Computed values

According to DFT-r2SCAN, SrScPt2Cu (I-4m2) has a maximum ρλ over the transport axes of 23.2 ×10⁻¹⁶ Ω m².

According to r2SCAN+U, Ni3ZrO5 (P4/mmm) has a formation energy per atom of -1.7 eV/atom.

According to BEEF-vdW, neutral antisite tin on the silver sublattice (site 1 of 6) in Ag15InSn4 (P4/mmm) (40-atom cell, μ_i = μ_i(pure element)) (remark: doubtful: it includes the strain energy of another functional's geometry) has a formation enthalpy of 0.6 eV.

According to r2SCAN+U, Ti5V(PO4)6 (P1) has a magnetic moment of 0.0 Bohr magnetons per atom.

According to DFT-r2SCAN, Li2MgPt2O6 (C2/m) has an energy separation between the two highest valence bands of 0.09 eV.

At the r2SCAN+rVV10 level, the (10-1) surface of La6NiW2O13Cl5 (P-1) shows a γ_surf of 0.9 J/m².

According to r2SCAN+rVV10, Si–La–O–N glass (27.3 at.% Si, 14.7 at.% La, 20.3 at.% O and 37.7 at.% N) (remark: a learned potential made the glass) has a 300 K min. thermal conductivity (Cahill-Pohl) of 1.0 W/m·K, a Cahill–Pohl κ_min(T → ∞) of 1.2 W/m·K, a longitudinal sound velocity of 5.91 km/s and a S-wave velocity of 3.15 km/s.

According to HSE06+SOC, GaAs1−xSbx (x = 0.5)/AlAs (substrate: In0.05Ga0.95As(001)) has a conduction-band edge of AlAs above that of GaAs0.5Sb0.5 of -0.115 eV, a valence-band edge of GaAs0.5Sb0.5 above that of AlAs of 1.23 eV, a computed bandgap of GaAs0.5Sb0.5 of 0.863 eV and a computed bandgap of AlAs of 1.98 eV.

According to r2SCAN+SOC, conduction electrons in chalcostibite copper antimony disulfide (remark: The undoped crystal's own electrons and holes change the coefficient by 10 μV/K or more up to 10¹⁸ per cm³ at 900 K, and the second set's often at heavier doping and lower temperature too. Those values hang on the gap, and on giving electrons and holes the same relaxation time. r2SCAN usually makes a gap too narrow) has a maximum S²σ/τ at 300 K of 33 ×10¹⁰ W/(m K² s), a maximum S²σ/τ at 600 K of 69 ×10¹⁰ W/(m K² s) and a maximum S²σ/τ at 900 K of 91 ×10¹⁰ W/(m K² s).

According to DFT-r2SCAN, YGaGe (I41md) has an unscreened free-carrier plasma energy ħω_p of 2.83 eV, a lowest-energy plasmon of 15.06 eV, a localized surface plasmon resonance quality factor −ε_1/ε_2 at 633 nm of 0.07, a total solar absorptance of an opaque surface of 43 %, a daylight transmittance of a 10 nm film of 25 % and a width of the photon-energy range with hyperbolic dispersion of 0.00 eV.

According to DFT-r2SCAN, Fe4Pt5Al (P4/mmm) has a μ_0M_s of 1.20 T and a spin polarisation at the Fermi level of -52 %.

According to DFT-r2SCAN, the Ta13Nb2 (201) surface (P42/mnm) has an E_vac − E_F of 3.9 eV.